First-principles data

crystal & space group & method & energy of formation [eV/atom] \\
\hline
orthorhombic LaIr$_{3}$Ga$_{2}$ & Cmmm, No. 65 & r2SCAN & -0.55 \\
tetragonal Mn$_{4}$FeCo$_{2}$Pt & P4/nmm, No. 129 & r2SCAN & -0.30 \\